Compound  Space group  System  Theory  Result
Ni2PdF8  C2/m, no. 12  for T = 600 K  r2SCAN+U  cubic anharmonic force as a percentage of the harmonic force at classical thermal displacements 24; 100 × τ_4ph⁻¹/τ_total⁻¹ for heat-carrying modes 26; percentage of κ_lat carried by phonon coherences 19
Ho2MgSe4 spinel  -  for T = 300 K  r2SCAN+rVV10  cubic anharmonic force as a percentage of the harmonic force at classical thermal displacements 20; 100 × τ_4ph⁻¹/τ_total⁻¹ for heat-carrying modes 10; percentage of κ_lat carried by phonon coherences 4
Mn2Si(P2O7)2  C2/c, no. 15  for T = 300 K  r2SCAN+U  cubic anharmonic force as a percentage of the harmonic force at classical thermal displacements 13; 100 × τ_4ph⁻¹/τ_total⁻¹ for heat-carrying modes 22; percentage of κ_lat carried by phonon coherences 30
Cs2NiFe(CN)6 (cesium nickel ferrocyanide)  Fm-3m, no. 225  for T = 300 K  r²SCAN  cubic anharmonic force as a percentage of the harmonic force at classical thermal displacements 16
MnAl2Se2S2  C2, no. 5  for T = 300 K  r²SCAN  cubic anharmonic force as a percentage of the harmonic force at classical thermal displacements 19; 100 × τ_4ph⁻¹/τ_total⁻¹ for heat-carrying modes 9; percentage of κ_lat carried by phonon coherences 1
NaSi2N3  Cmc21, no. 36  for T = 300 K  r²SCAN  cubic anharmonic force as a percentage of the harmonic force at classical thermal displacements 12; 100 × τ_4ph⁻¹/τ_total⁻¹ for heat-carrying modes 6; percentage of κ_lat carried by phonon coherences 1
CaTi4(AsO4)6  R-3, no. 148  for T = 300 K  r²SCAN  cubic anharmonic force as a percentage of the harmonic force at classical thermal displacements 15; 100 × τ_4ph⁻¹/τ_total⁻¹ for heat-carrying modes 19; percentage of κ_lat carried by phonon coherences 43
Sr2Ca2SbAsO  I4mm  at 300 K  r2SCAN+rVV10  cubic anharmonic force as a percentage of the harmonic force at classical thermal displacements 15; 100 × τ_4ph⁻¹/τ_total⁻¹ for heat-carrying modes 12; percentage of κ_lat carried by phonon coherences 3
Al2AsP  I-42d, no. 122  for T = 600 K  r²SCAN  cubic anharmonic force as a percentage of the harmonic force at classical thermal displacements 22; 100 × τ_4ph⁻¹/τ_total⁻¹ for heat-carrying modes 12; percentage of κ_lat carried by phonon coherences 1
Mg31ZnO32  Pm-3m, no. 221  for T = 600 K  r²SCAN  cubic anharmonic force as a percentage of the harmonic force at classical thermal displacements 17; 100 × τ_4ph⁻¹/τ_total⁻¹ for heat-carrying modes 12
AgPtRhO4  Imma, no. 74  for T = 600 K  r²SCAN  cubic anharmonic force as a percentage of the harmonic force at classical thermal displacements 19; 100 × τ_4ph⁻¹/τ_total⁻¹ for heat-carrying modes 12; percentage of κ_lat carried by phonon coherences 13
AgCrZrS4  Imma, no. 74  for T = 300 K  r²SCAN  cubic anharmonic force as a percentage of the harmonic force at classical thermal displacements 19; 100 × τ_4ph⁻¹/τ_total⁻¹ for heat-carrying modes 11; percentage of κ_lat carried by phonon coherences 9
Ba2Bi2O2Te3  C2/m, no. 12  for T = 600 K  r2SCAN+rVV10  cubic anharmonic force as a percentage of the harmonic force at classical thermal displacements 29; 100 × τ_4ph⁻¹/τ_total⁻¹ for heat-carrying modes 21; percentage of κ_lat carried by phonon coherences 18
Sr4SbNTe  Cmcm, no. 63  for T = 300 K  r2SCAN+rVV10  cubic anharmonic force as a percentage of the harmonic force at classical thermal displacements 17; 100 × τ_4ph⁻¹/τ_total⁻¹ for heat-carrying modes 14; percentage of κ_lat carried by phonon coherences 7
In3AlSb4  I-42m, no. 121  for T = 300 K  r2SCAN+rVV10  cubic anharmonic force as a percentage of the harmonic force at classical thermal displacements 18; 100 × τ_4ph⁻¹/τ_total⁻¹ for heat-carrying modes 20; percentage of κ_lat carried by phonon coherences 1
Rb2PtS2  Immm, no. 71  for T = 300 K  r2SCAN+rVV10  cubic anharmonic force as a percentage of the harmonic force at classical thermal displacements 20; 100 × τ_4ph⁻¹/τ_total⁻¹ for heat-carrying modes 10; percentage of κ_lat carried by phonon coherences 2
SnP2O7  P-1  at 600 K  r²SCAN  cubic anharmonic force as a percentage of the harmonic force at classical thermal displacements 18; 100 × τ_4ph⁻¹/τ_total⁻¹ for heat-carrying modes 39; percentage of κ_lat carried by phonon coherences 31
Sr2NdBiO6  P21/c, no. 14  for T = 300 K  r²SCAN  cubic anharmonic force as a percentage of the harmonic force at classical thermal displacements 17; 100 × τ_4ph⁻¹/τ_total⁻¹ for heat-carrying modes 14; percentage of κ_lat carried by phonon coherences 18
Li2VF6  P42/mnm, no. 136  for T = 300 K  r2SCAN+U  cubic anharmonic force as a percentage of the harmonic force at classical thermal displacements 20; 100 × τ_4ph⁻¹/τ_total⁻¹ for heat-carrying modes 14; percentage of κ_lat carried by phonon coherences 20
Sr2Bi2O5  Pnma, no. 62  for T = 300 K  r²SCAN  cubic anharmonic force as a percentage of the harmonic force at classical thermal displacements 19; 100 × τ_4ph⁻¹/τ_total⁻¹ for heat-carrying modes 6; percentage of κ_lat carried by phonon coherences 9
BaGa2O4 (barium gallate)  Ama2, no. 40  for T = 300 K  r²SCAN  cubic anharmonic force as a percentage of the harmonic force at classical thermal displacements 18; 100 × τ_4ph⁻¹/τ_total⁻¹ for heat-carrying modes 29; percentage of κ_lat carried by phonon coherences 37
Ba3P6O6N8  P-3, no. 147  for T = 600 K  r²SCAN  cubic anharmonic force as a percentage of the harmonic force at classical thermal displacements 18; 100 × τ_4ph⁻¹/τ_total⁻¹ for heat-carrying modes 11; percentage of κ_lat carried by phonon coherences 19
MgMnGa4Se8  C2, no. 5  for T = 300 K  r2SCAN+rVV10  cubic anharmonic force as a percentage of the harmonic force at classical thermal displacements 18; 100 × τ_4ph⁻¹/τ_total⁻¹ for heat-carrying modes 9; percentage of κ_lat carried by phonon coherences 2
CaAl12O19 (calcium hexaaluminate)  P63mc, no. 186  for T = 600 K  r²SCAN  cubic anharmonic force as a percentage of the harmonic force at classical thermal displacements 16; 100 × τ_4ph⁻¹/τ_total⁻¹ for heat-carrying modes 15; percentage of κ_lat carried by phonon coherences 65
FeCl3  P312  at 600 K  r2SCAN+U+rVV10  cubic anharmonic force as a percentage of the harmonic force at classical thermal displacements 26; 100 × τ_4ph⁻¹/τ_total⁻¹ for heat-carrying modes 15; percentage of κ_lat carried by phonon coherences 18
SnGe2Si  I-42d, no. 122  for T = 300 K  r²SCAN  cubic anharmonic force as a percentage of the harmonic force at classical thermal displacements 15; 100 × τ_4ph⁻¹/τ_total⁻¹ for heat-carrying modes 9; percentage of κ_lat carried by phonon coherences 1
Cu2GaBS4  I-4  at 300 K  r²SCAN  cubic anharmonic force as a percentage of the harmonic force at classical thermal displacements 17; 100 × τ_4ph⁻¹/τ_total⁻¹ for heat-carrying modes 9; percentage of κ_lat carried by phonon coherences 2
BaGe2As2  P42mc, no. 105  for T = 300 K  r2SCAN+rVV10  cubic anharmonic force as a percentage of the harmonic force at classical thermal displacements 19; 100 × τ_4ph⁻¹/τ_total⁻¹ for heat-carrying modes 6; percentage of κ_lat carried by phonon coherences 8
VSe4  C2/c, no. 15  for T = 300 K  r2SCAN+rVV10  cubic anharmonic force as a percentage of the harmonic force at classical thermal displacements 19; 100 × τ_4ph⁻¹/τ_total⁻¹ for heat-carrying modes 10; percentage of κ_lat carried by phonon coherences 4
Ho-211 (BaHo2CuO5)  -  for T = 600 K  r²SCAN  cubic anharmonic force as a percentage of the harmonic force at classical thermal displacements 21; 100 × τ_4ph⁻¹/τ_total⁻¹ for heat-carrying modes 10; percentage of κ_lat carried by phonon coherences 25
CaCuGe2O6  P21/c  at 600 K  r²SCAN  cubic anharmonic force as a percentage of the harmonic force at classical thermal displacements 22; 100 × τ_4ph⁻¹/τ_total⁻¹ for heat-carrying modes 16; percentage of κ_lat carried by phonon coherences 39
NiMnSe2  P-3m1, no. 164  for T = 600 K  r²SCAN  cubic anharmonic force as a percentage of the harmonic force at classical thermal displacements 30; 100 × τ_4ph⁻¹/τ_total⁻¹ for heat-carrying modes 22; percentage of κ_lat carried by phonon coherences 14